| Compound | Space group | Case | Method | Plasma energy of the free electrons [eV] |
|---|---|---|---|---|
| NiNa3Ge3 | Cmcm | wavelength: 633, thickness: 10 | r²SCAN+rVV10, from the optical spectrum | 2.74 |
| AlAg2Zr2 | I4/mmm | - | r²SCAN, from the optical spectrum | 4.59 |